{"compound": "MnNb4O12", "space_group": "#1", "method": "r²SCAN+U", "mean spins with what they induce (Mn) [μB]": 3}
{"compound": "MoMnP", "space_group": "#189", "method": "r2SCAN", "mean spins with what they induce (Mn) [μB]": 2.96}
{"compound": "Li2MnVF6", "space_group": "#146", "method": "r²SCAN+U", "mean spins with what they induce (Mn) [μB]": 5, "mean spins with what they induce (V) [μB]": 3}
{"compound": "SrCoZr2N4", "space_group": "#63", "method": "r2SCAN", "mean spins with what they induce (Co) [μB]": 2.55}
{"compound": "CaFeAl4", "space_group": "#51", "method": "r2SCAN", "mean spins with what they induce (Fe) [μB]": 1.35}
{"compound": "GeVO4", "space_group": "I41md", "method": "r²SCAN+U", "mean spins with what they induce (V) [μB]": 1}
{"compound": "EuV2Al20", "space_group": "Fd-3m", "method": "r²SCAN+U", "mean spins with what they induce (Eu) [μB]": 6.79}
{"compound": "TiVF6", "space_group": "#225", "method": "r²SCAN+U", "mean spins with what they induce (V) [μB]": 3}
{"compound": "Ca2Fe2P2N", "space_group": "#12", "method": "r2SCAN", "mean spins with what they induce (Fe) [μB]": 3.12}
{"compound": "Rb3Ag2FeF9", "space_group": "#164", "method": "r2SCAN", "mean spins with what they induce (Fe) [μB]": 3.98}
{"compound": "In2CrWO8", "space_group": "#65", "method": "r²SCAN+U", "mean spins with what they induce (Cr) [μB]": 2}
{"compound": "CsBaCrF6", "space_group": "#74", "method": "r²SCAN+U", "mean spins with what they induce (Cr) [μB]": 3}
{"compound": "BaAg(SO4)2", "space_group": "#2", "method": "r2SCAN", "mean spins with what they induce (Ag) [μB]": 1}
{"compound": "LaRh3B", "space_group": "#221", "method": "r2SCAN", "mean spins with what they induce (Rh) [μB]": 0.18}
{"compound": "Ca3CoN3", "space_group": "#63", "method": "r2SCAN", "remark": "Some of its fitted couplings may be false, so none of these values can be relied on", "mean spins with what they induce (Co) [μB]": 2}
{"compound": "ZnAl2VO6", "space_group": "#15", "method": "r²SCAN+U", "mean spins with what they induce (V) [μB]": 1}
{"compound": "TaV2Fe3", "space_group": "#123", "method": "r2SCAN", "mean spins with what they induce (V) [μB]": 1.41}
{"compound": "V3CoNi4", "space_group": "#139", "method": "r2SCAN", "mean spins with what they induce (Co) [μB]": 2.1}
{"compound": "Tl2AgMnBr5", "space_group": "#36", "method": "r²SCAN+U+rVV10", "mean spins with what they induce (Mn) [μB]": 5}
{"compound": "Gd2Zr2O7", "space_group": "#12", "method": "r2SCAN", "mean spins with what they induce (Gd) [μB]": 7}